Calculated properties

| Crystal | Space group | Method | Result |
|---|---|---|---|
| strontium ruthenium oxide SrRu<sub>2</sub>O<sub>6</sub> | #162 | optB88-vdW | unit cell volume 125.0 Å³; number of formula units Z 1 |
| zinc thorium nitride ZnThN<sub>2</sub> | #156 | HSE06 hybrid DFT | unit cell volume 62.12 Å³; number of formula units Z 1 |
| L12 MgPt<sub>3</sub> | - | DFT (PBE) | unit cell volume (4 atoms) 62.16 Å³ |
| LaPdAl intermetallic | #187 | r2SCAN meta-GGA | unit cell volume (3 atoms) 71.09 Å³ |
| 1T-LiTiS<sub>2</sub> | #164 | r2SCAN meta-GGA | unit cell volume 63.49 Å³; number of atoms in the cell 4 |
| In | #141 | PET-OMat-S (machine-learned potential) | unit cell volume 114.3 Å³; number of atoms in the cell 4 |
| strontium copper oxide Sr<sub>19</sub>Cu<sub>19</sub>O<sub>41</sub> | #65 | r2SCAN meta-GGA | unit cell volume 2048 Å³; number of formula units Z 2 |
| lead hafnium oxide PbHfO<sub>3</sub> | #99 | DFT (PBEsol) | unit cell volume (Z = 1) 70.05 Å³ |
| cadmium scandium hafnium oxide CdSc<sub>2</sub>HfO<sub>6</sub> | #187 | DFT (PBEsol) | unit cell volume (10 atoms) 131.5 Å³ |
| Sr<sub>3</sub>PdH<sub>4</sub>O | #123 | r²SCAN+rVV10 | unit cell volume (9 atoms) 130.4 Å³ |
| RuAl2 | Cmcm | PET-OMAD-S (machine-learned potential) | unit cell volume (Z = 4) 163.7 Å³ |
| beta-PdH | - | r2SCAN meta-GGA | unit cell volume (Z = 4) 69.44 Å³; volume per atom 8.680 Å³ |
| ZnIn2Te4 | I-4 | DFT-LDA | unit cell volume (14 atoms) 442.0 Å³ |
| tetragonal YOCl | P4/nmm | DFT (PBEsol) | unit cell volume 98.13 Å³; number of formula units Z 2; volume per atom 16.35 Å³ |
| Ga<sub>2</sub>Al<sub>2</sub>P<sub>3</sub>Sb | #38 | DFT (PBEsol) | unit cell volume 356.3 Å³; number of formula units Z 2; volume per atom 22.27 Å³ |
| scandium yttrium aluminum oxide ScY<sub>2</sub>AlO<sub>6</sub> | #146 | MACE-MPA-0 (machine-learned potential) | unit cell volume (hexagonal axes) 372.4 Å³; number of formula units Z 3 |